Computed values

| Compound | Symmetry | Functional | Result |
|---|---|---|---|
| CoPtNpO$_{6}$ | P$\bar{3}$1c | r²SCAN+U | cell volume 212.9 Å³; number of atoms in the cell 18 |
| Ru$_{4}$Ge$_{3}$Si | R3 | r²SCAN | cell volume (hexagonal axes) 336.3 Å³; number of formula units Z 3 |
| ErCoRu | Imma | r²SCAN | cell volume (12 atoms) 195.7 Å³ |
| Ca2BiCl | R-3m | r²SCANh | cell volume (hexagonal axes) 372.6 Å³; number of formula units Z 3 |
| wurtzite ZnSe | P6$_{3}$mc | LDA | cell volume (4 atoms) 86.28 Å³ |
| Pt$_{3}$CuGe$_{6}$ | R$\bar{3}$m | GGA-PBEsol | cell volume (hexagonal axes) 520.8 Å³; number of formula units Z 3; volume per atom 17.36 Å³ |
| RbCu$_{2}$FeS$_{3}$ | Pmm2 | r²SCAN+rVV10 | cell volume (7 atoms) 135.2 Å³; volume per atom 19.31 Å³ |
| Al$_{5}$P$_{3}$BiSb | R3m | GGA-PBEsol | cell volume (hexagonal axes, Z = 3) 720.3 Å³ |
| MoPt | P$\bar{3}$m1 | r²SCAN | cell volume (8 atoms) 125.0 Å³; volume per atom 15.63 Å³ |
| Zr2NbCo2 | Immm | optPBE-vdW | cell volume 171.0 Å³; number of formula units Z 2 |
| Cu$_{3}$S$_{4}$ | Fd$\bar{3}$m | SevenNet-0 (machine-learned potential) | cell volume 928.4 Å³; number of atoms in the cell 56; volume per atom 16.58 Å³ |
| Yb$_{3}$Mg$_{3}$GaAl$_{2}$ | P$\bar{6}$2m | r²SCAN | cell volume 213.9 Å³; number of formula units Z 1 |
| ScAl$_{6}$BP$_{8}$ | P3m1 | SevenNet-l3i5 (machine-learned potential) | cell volume (Z = 1) 326.8 Å³ |
| Ir$_{3}$Si$_{2}$ | P$\bar{3}$m1 | r²SCAN+SOC | cell volume (5 atoms) 70.48 Å³ |
| Rb$_{2}$Sn$_{2}$SbBi | P3m1 | GGA-PBEsol | cell volume 233.4 Å³; number of formula units Z 1 |
| Mg$_{2}$Ag$_{4}$SiGeTe$_{8}$ | C2 | MACE-MPA-0 (machine-learned potential) | cell volume 1049 Å³; number of atoms in the cell 32 |